{"compound": "PbI4", "space_group": "I-42m, tetragonal", "method": "optB86b-vdW", "net magnetic moment [μB/atom]": 0.00}
{"compound": "ZrIr5AuAl3", "space_group": "I4/mmm", "method": "r²SCAN", "net magnetic moment [μB/atom]": 0.00}
{"compound": "Ti2SiAs3", "space_group": "P-4m2", "method": "r²SCAN", "net magnetic moment [μB/atom]": 0.00}
{"compound": "LuNiGa4", "space_group": "Cmcm, orthorhombic", "method": "r²SCAN", "net magnetic moment [μB/atom]": 0.00}
{"compound": "Sr2ScO3F", "space_group": "I4mm, tetragonal", "method": "r²SCAN", "net magnetic moment [μB/atom]": 0.00}
{"compound": "Li3BaC2", "space_group": "C2/m, monoclinic", "method": "PBEsol", "net magnetic moment [μB/atom]": 0.00}
{"compound": "Li2SrGeS4", "space_group": "I-42m", "method": "r²SCAN+rVV10", "net magnetic moment [μB/atom]": 0.00}
{"compound": "LaPdSb", "space_group": "P63mc", "method": "PBEsol", "net magnetic moment [μB/atom]": 0.00}
{"compound": "K4CaSb2", "space_group": "P-4m2, tetragonal", "method": "PBE", "net magnetic moment [μB/atom]": 0.00}
{"compound": "Hf2MoSi2", "space_group": "P4/mbm, tetragonal", "method": "r²SCAN", "net magnetic moment [μB/atom]": 0.00}
{"compound": "LiGeBr3", "space_group": "P6_3, hexagonal", "method": "r²SCAN+rVV10", "net magnetic moment [μB/atom]": 0.00}
{"compound": "LiCuGe", "space_group": "Fmmm, orthorhombic", "method": "r²SCAN", "net magnetic moment [μB/atom]": 0.00}
{"compound": "TbZnSn", "space_group": "P6_3mc, hexagonal", "method": "r²SCAN", "remark": "4f moments left out", "net magnetic moment [μB/atom]": 0.00}
{"compound": "Zn3TeO6", "space_group": "R-3, rhombohedral", "method": "PBE", "net magnetic moment [μB/atom]": 0.00}
{"compound": "ScCoH3", "space_group": "Pm-3m, cubic", "method": "r²SCAN", "net magnetic moment [μB/atom]": 0.00}
{"compound": "YSI", "space_group": "Pmmn", "method": "r²SCAN+D3", "net magnetic moment [μB/atom]": 0.00}
{"compound": "BaBiF6", "space_group": "Cmme, orthorhombic", "method": "r²SCAN", "net magnetic moment [μB/atom]": 0.00}
{"compound": "K2TlLa3Se6", "space_group": "C2/m", "method": "r²SCAN+rVV10", "net magnetic moment [μB/atom]": 0.00}
{"compound": "BaSmCuS3", "space_group": "Cmcm, orthorhombic", "method": "r²SCAN", "remark": "4f moments left out", "net magnetic moment [μB/atom]": 0.00}
{"compound": "Na2BaNiO4", "space_group": "I-42m, tetragonal", "method": "r²SCAN+U", "net magnetic moment [μB/atom]": 0.00}
{"compound": "Mg2ZnO3", "space_group": "Immm, orthorhombic", "method": "r²SCAN", "net magnetic moment [μB/atom]": 0.00}
{"compound": "NaZnP", "space_group": "P-6m2, hexagonal", "method": "r²SCAN", "net magnetic moment [μB/atom]": 0.00}
{"compound": "Cs2Po", "space_group": "P-62m, hexagonal", "method": "r²SCAN+rVV10", "net magnetic moment [μB/atom]": 0.00}
{"compound": "Hg2SO4", "space_group": "P2/c", "method": "r²SCAN+rVV10", "net magnetic moment [μB/atom]": 0.00}